DFT results

ZnBe2Se3 [Cc]; r2SCAN+rVV10; density 4.74 g/cm³; energy above competing phases 12 meV/atom; cohesive energy 3.82 eV/atom
ferroelectric orthorhombic hafnium(IV) oxide, O vacancy; HSE06 (remark: shallow levels aren't counted); highest stable charge 2 e; lowest stable charge -2 e
YPtCuGa2 [P4/nmm, No. 129]; r²SCAN; plasma frequency 5.38 eV; rms Fermi velocity 6.04 ×10⁵ m/s; resistivity times mean free path 11.0 ×10⁻¹⁶ Ω m²; lowest plasma frequency 4.07 eV; highest plasma frequency 5.94 eV; resistivity times mean free path along best axis 9.18 ×10⁻¹⁶ Ω m²
Y2Au3Sn2 [R-3m, No. 166]; r²SCAN; volume 22.4 Å³ per atom
RbPbRhF6 [F-43m, No. 216], under 4 GPa pressure; GLLB-SC (remark: doubtful: the differences between the cells may be largely numerical noise or rounding); mean electron effective mass 1.65 electron masses
PbYbF6 [C2/m]; r²SCAN; mean electron effective mass 7.90 electron masses
Y3Ge4 (001) (Cmcm) on an InGaP2 (100) (P-4m2) [zincblende (110)] substrate; r2SCAN+rVV10 (remark: this method failed a lab check: work of separation); work of separation 1.31 J/m²
Mg2SnSiP4 [I-4, No. 82], Sn vacancy; r2SCAN with HSE06 band edges (remark: further charges may be stable); unpaired electrons (charge +2) 0.00; unpaired electrons (charge +1) 1; unpaired electrons (charge 0) 0.00; unpaired electrons (charge -3) 1
La3Ir7Ga2 [R-3m, No. 166]; r²SCAN; field gradient Vzz (Ga) -9.62 ×10²¹ V/m²; field gradient's asymmetry (Ga) 0.00; quadrupole coupling size (Ga) 39.8 MHz; highest NQR line (Ga) 19.9 MHz
RbLiPuTe3 [Cmcm]; r2SCAN+rVV10; sizes of spin moments (with spin-orbit coupling, Pu) 4.29 μB
FeSbS [P21/c], Sb vacancy; r2SCAN with HSE06 band edges (remark: further charges may be stable); transition level above valence band (+2/0) 0.52 eV; transition level below conduction band (+2/0) 0.79 eV; transition level above valence band (0/-1) 0.66 eV; transition level below conduction band (0/-1) 0.66 eV; transition level above valence band (-1/-2) 0.88 eV; transition level below conduction band (-1/-2) 0.44 eV
SrUO2(TeO3)2 [C2/m, No. 12]; r2SCAN+rVV10; electron density of states mass 34 m_e; effective density of conduction states at 300 K 4.9e+21 per cm³; distance to the next conduction band 0.17 eV; hole mass 2.2 m_e; hole mass within layers 3.8 m_e; hole density of states mass 3.3 m_e
Sc2MnNi2Ga [P-3m1], (10-11) surface; r²SCAN; surface energy 1.74 J/m²
BaWN3 [C2/m]; r2SCAN+SOC (remark: The undoped crystal's own electrons and holes change the coefficient by 10 μV/K or more up to 10¹⁸ per cm³ at 900 K, and the second set's often at heavier doping and lower temperature too. Those values hang on the gap, and on giving electrons and holes the same relaxation time. r2SCAN usually makes a gap too narrow. HSE06 gives these bands a gap of 2.02 eV); undoped conductivity over relaxation time (best conducting, 900 K) 0.0047 ×10¹⁸ per Ω m s; undoped conductivity over relaxation time (second, 900 K) 0.0025 ×10¹⁸ per Ω m s; undoped conductivity over relaxation time (third, 900 K) 0.0012 ×10¹⁸ per Ω m s
Sr3Pt2Sb4 [C2/m, No. 12]; r2SCAN+rVV10; permittivity at 633 nm (ε1) 2.5; permittivity at 633 nm (ε2) 11
Nb2Fe3Zn [P6_3/mmc, No. 194]; r²SCAN; states at the Fermi level per eV per atom of its element (Nb 4d) 1.08; states at the Fermi level per eV per atom of its element (Fe 3d) 0.65; states at the Fermi level per eV per atom of its element (Zn 3d) 0.029
Sr3CrSb2O9 [P-3m1, No. 164]; r2SCAN+U; quadrupole coupling size (Sb) 18.6 MHz; highest NQR line (Sb) 5.58 MHz
Cu2ZnIn2S5 [Cm, No. 8], Cu vacancy, at (0.2, 0, 0.2), Wyckoff 2a; r2SCAN with HSE06 band edges; transition level above valence band (0/-1) 0.09 eV; transition level below conduction band (0/-1) 1.07 eV
La2InO2 [I4/mmm, No. 139]; r2SCAN shifted to the HSE06 gap; computed onset above band gap 0.13 eV; onset of direct absorption at 10 per μm 0.43 eV; efficiency of an ideal solar cell 0.5 μm thick by direct absorption 0.5 %
KHgCdCl5 [C2/c, No. 15]; r2SCAN+rVV10; volume 28.1 Å³ per atom
CsLiTcBr6 [P312, No. 149]; r2SCAN+rVV10; electrons per atom (filled shells, Cs 5p) 6.0; band centre from the valence band top (filled shells, Cs 5p) -6.98 eV; electrons per atom (filled shells, Tc 4d) 5.3; band centre from the valence band top (filled shells, Tc 4d) -2.61 eV; electrons per atom (filled shells, Br 4p) 5.4; band centre from the valence band top (filled shells, Br 4p) -1.58 eV
In2AlN3 [Cmc2_1, No. 36], N interstitial, in equilibrium with the competing phases the host would decompose into; r2SCAN with HSE06 band edges; formation energy with Fermi level at valence band top (charge +3) 1.81 eV; formation energy with Fermi level at valence band top (charge +2) 1.60 eV; formation energy with Fermi level at valence band top (charge +1) 2.18 eV; formation energy with Fermi level at valence band top (charge 0) 4.12 eV; formation energy with Fermi level at valence band top (charge -1) 6.53 eV
Rb2KTl3F6 [C2/m, No. 12]; r²SCAN; distance to the next valence band 0.00 eV
ZrAg2Zn [P4mm, No. 99]; r²SCAN; colour CIELAB (L*) 80; colour CIELAB (a*) 2; colour CIELAB (b*) 10; colour CIELAB (C*) 10